DFT results

A (100)-oriented surface of tetragonal IrTaZn₂ (I4̄m2, tetragonal) (10.4 Å slab) was studied in HSEsol, where its work function equals 4.81 eV.
The (001) surface of Cu8As (Cmcm) was studied in r²SCAN, where its work function equals 4.75 eV.
A (110)-oriented surface of tetragonal N₅Nb₄ (I4/m, tetragonal) (N-terminated, with Nb beneath) was studied in r²SCAN, where its work function equals 3.67 eV.
A (311)-oriented surface of bcc Cr (6.4 Å slab) was studied in GGA-PBEsol, where its work function equals 4.28 eV. In the lab, Cr (Im-3m) shows a work function of 4.6 eV (clean surface).
A (111)-oriented surface of cubic InSe₄Ti₂ (Fd3̄m, cubic) was studied in r²SCAN, where its work function equals 4.13 eV.
Within HSE06, a (112̄0)-oriented surface of rhombohedral La₂Sc₃ (R3̄m, rhombohedral) (3.4 Å slab) is found to have a work function of 2.71 eV.
A (111)-oriented surface of cubic Co₁₆Si₇Ta₆ (Fm3̄m, cubic) (Co-terminated, with 3 Co beneath) was studied in r²SCAN, where its work function equals 4.51 eV.
The (0001) surface of Mg23Al30 (R-3) (ending in 6 Mg over 3 Al) was studied in r²SCAN, where its work function equals 3.50 eV.
Within r²SCAN, a (100)-oriented surface of cubic AlFe₄Sc (F4̄3m, cubic) (terminated by a half-occupied layer of Sc, with 2 Fe beneath) is found to have a work function of 3.38 eV.
Within r²SCAN, a (110)-oriented surface of tetragonal Al₃Ge₂MnOs₂ (P4/mmm, tetragonal) is found to have a work function of 4.61 eV.
A (101̄1)-oriented surface of CaCu5-type LaNi₅ (P6/mmm, hexagonal) (Ni-terminated, with Ni and Ni beneath) was studied in r²SCAN, where its work function equals 4.25 eV. In the lab, LaNi5 (phase not stated) shows a work function of 3.47 eV (1200 to 1450 K, thermionic, at maximum emission current, thermionic emission).
A (100)-oriented surface of orthorhombic PRuTa (Pnma, orthorhombic) (P-terminated, with Ru beneath) was studied in r²SCAN, where its work function equals 4.83 eV.
A (011)-oriented surface of orthorhombic Ru₂Te₂Y₇ (Imm2, orthorhombic) (Y-terminated, with Y and Te beneath) was studied in r²SCAN, where its work function equals 2.85 eV.
Within r²SCAN, a (210)-oriented surface of cubic AlRu₂Si (Fm3̄m, cubic) is found to have a work function of 4.33 eV.
Within MS-B86bl, the (001) surface of TiAl (I41/amd) (10.9 Å film) is found to have a work function of 4.00 eV.
Within r²SCAN, a (101)-oriented surface of tetragonal MgPt₄Sn₃Sr₂ (P4̄m2, tetragonal) (MgPt-terminated, with PtSn beneath) is found to have a work function of 4.09 eV.
Within r²SCAN, a (110)-oriented surface of tetragonal Co₃Mn (P4/mmm, tetragonal) is found to have a work function of 4.79 eV.
A (0001)-oriented surface of hexagonal GeNTi₂ (P6₃/mmc, hexagonal) (Ti-terminated, with N beneath) was studied in r²SCAN, where its work function equals 4.80 eV.
Within HSE06, a (100)-oriented surface of orthorhombic BiNi (Cmcm, orthorhombic) (3.7 Å slab) is found to have a work function of 4.41 eV.
A thin (110)-oriented layer of AgGaLaSc (film thickness ~13 Å) was studied in r²SCAN, where its work function equals 3.14 eV.
Within r²SCAN, a (111)-oriented surface of tetragonal NiPd₂Zn (P4/mmm, tetragonal) is found to have a work function of 4.58 eV.
Within GGA-PBEsol, a (112̄0)-oriented surface of WC-type HfS (6.7 Å slab) is found to have a work function of 3.67 eV.
Within r²SCAN, the (100) surface of Sc3ZrO (Cm) (ending in half a plane of O over Zr) is found to have a work function of 3.84 eV.
A (001)-oriented surface of triclinic Ag₃AuF₁₂ (P1̄, triclinic) (F-terminated, with F and F beneath) was studied in r²SCAN, where its work function equals 8.59 eV.
Within r²SCAN, a (001)-oriented surface of orthorhombic GaGeHf₂ (Pmma, orthorhombic) is found to have a work function of 4.56 eV.
The (111) surface of Ca3AlO (Pm-3m) (ending in Ca3Al over O) was studied in r²SCAN, where its work function equals 3.63 eV.
Within r²SCAN, a (010)-oriented surface of orthorhombic NdRhSi₂ (Cmcm, orthorhombic) (terminated by a half-occupied layer of Nd, with Si beneath) is found to have a work function of 2.75 eV.
Within r2SCAN+rVV10, a (100)-oriented surface of orthorhombic Ba₄CuGaN₄ (Cmmm, orthorhombic) is found to have a work function of 2.07 eV.
Within r²SCAN, a (110)-oriented surface of vasilite (Pd₁₆S₇) (terminated by a half-occupied layer of Pd, with S beneath) is found to have a work function of 4.92 eV.
Within r²SCAN, the (001) surface of B2AsP (P-4m2) (ending in half a plane of As over B) is found to have a work function of 5.19 eV.
Within HSEsol, a (101̄0)-oriented surface of trigonal Ga₃Rh₂Ru (P3̄m1, trigonal) (11.0 Å slab) is found to have a work function of 4.58 eV.
Within r²SCAN, a (0001)-oriented surface of rhombohedral Ba₂Ca₃Sr₆ (R3̄m, rhombohedral) (Sr-terminated, with Ba beneath) is found to have a work function of 2.76 eV.